Crystal, Symmetry, Case, Functional, Remark, Result
monoclinic BiMgO5V, P21/c, "oxygen vacancy defect, at (0.24, 0.03, 0.98) on a 4e lattice site", r2SCAN with HSE06 band edges, further charges may be stable, (2+/0) level relative to the valence band maximum 2.70 eV; (2+/0) level's depth below the conduction band minimum 1.70 eV
PbSnO3/PbZrO3 heterojunction (substrate: PbZrO3(001)), -, -, a dielectric-dependent hybrid + spin-orbit coupling, this method failed a lab check: barrier for electrons, CBO (PbZrO3 − PbSnO3) 0.867 eV
BaNiRhSn2, I-4m2, -, DFT (r2SCAN), -, interband part of Im ε(ω) at a photon energy of 3 eV 6.2; interband part of Im ε(ω) at a photon energy of 5 eV 6.6
orthorhombic CoNiPtTi, Pmmm, -, DFT (r2SCAN), -, magnetization 0.20 T; spin polarisation P(EF) -81 %